First-principles data

Within PET-MAD-S 1.6 (machine-learned potential), Ruddlesden-Popper strontium orthotitanate (-3% biaxial strain in (001), no Poisson relaxation) is found to have an elastic strain energy of 27.53 meV per atom and a mean biaxial stress (tension positive) of -11.78 GPa.

2H-silicon carbide (No. 186) (+1% biaxial strain in (10-10), no Poisson relaxation) was studied in GGA-PBEsol, where its elastic strain energy equals 3.540 meV per atom and its mean biaxial stress (tension positive) equals 5.581 GPa.

Within GGA-PBEsol, rhombohedral ZnHgSSe (No. 160) ((0001) in-plane biaxial strain of -1%) is found to have an elastic strain energy of 1.845 meV per atom and a mean biaxial stress (tension positive) of -1.068 GPa.

indium phosphide (InP) (+2% biaxial strain in (110), no Poisson relaxation) was studied in GGA-PBEsol, where its elastic strain energy equals 9.602 meV per atom and its mean biaxial stress (tension positive) equals 2.900 GPa.

Within GGA-PBEsol, tetragonal ordered Sc0.5In0.5N (No. 123) (-3% biaxial strain in (001), no Poisson relaxation) is found to have an elastic strain energy of 35.91 meV per atom and a mean biaxial stress (tension positive) of -17.21 GPa.

orthorhombic TiMoN2 (No. 44) ((001) in-plane biaxial strain of -0.8%) was studied in r²SCAN+rVV10, where its elastic strain energy equals 3.541 meV per atom and its mean biaxial stress (tension positive) equals -6.934 GPa.

tetragonal Cd2HgS3 (No. 119) (+2% biaxial strain in (001), no Poisson relaxation) was studied in DFT-LDA, where its elastic strain energy equals 7.582 meV per atom and its mean biaxial stress (tension positive) equals 2.621 GPa.

Within GGA-PBEsol, hexagonal ScAuGe (No. 186) ((0001) in-plane biaxial strain of -1%) is found to have an elastic strain energy of 3.217 meV per atom and a mean biaxial stress (tension positive) of -2.870 GPa.

HgZnS2 (R3m) (+3% biaxial strain in the (0001) plane) was studied in PBE+D3(BJ), where its elastic strain energy equals 11.53 meV per atom and its mean biaxial stress (tension positive) equals 2.870 GPa.

alpha-titanium (No. 194) ((0001) in-plane biaxial strain of +1.5%) was studied in PET-OMat-S (machine-learned potential), where its elastic strain energy equals 5.605 meV per atom and its mean biaxial stress (tension positive) equals 3.241 GPa.

magnesium oxide (MgO) ([110], [001] shear strain component = +1.5%) was studied in MACE-MPA-0 (machine-learned potential), where its elastic strain energy equals 0.919 meV per atom and its shearing stress equals 2.038 GPa.

Within MACE-MPA-0 (machine-learned potential), δ-HAlO2 (No. 31) (+3% biaxial strain in (001), no Poisson relaxation) is found to have an elastic strain energy of 15.30 meV per atom and a mean biaxial stress (tension positive) of 10.50 GPa.

tetragonal Sr2TiNbO6 (No. 87) ((001) in-plane biaxial strain of +2%) was studied in SevenNet-0 (machine-learned potential), where its elastic strain energy equals 8.020 meV per atom and its mean biaxial stress (tension positive) equals 4.920 GPa.

tetragonal ZrCuPb2 (No. 129) ((001) in-plane biaxial strain of +2.4%) was studied in EAM (force field) (remark: doubtful: it relaxed to a cell whose proportions differ from the given one's by over 8%), where its elastic strain energy equals 5.745 meV per atom and its mean biaxial stress (tension positive) equals 1.533 GPa.

Within GFN1-xTB (tight binding), trigonal ordered AlP0.5As0.5 (No. 156) ((11-20) in-plane biaxial strain of +2.4%) is found to have an elastic strain energy of 9.990 meV per atom and a mean biaxial stress (tension positive) of 3.044 GPa.

Within rigid-ion Morse (force field), tetragonal ordered Mg0.75Zn0.25O (No. 123) ((001) in-plane biaxial strain of -1.6%) is found to have an elastic strain energy of 5.318 meV per atom and a mean biaxial stress (tension positive) of -5.912 GPa.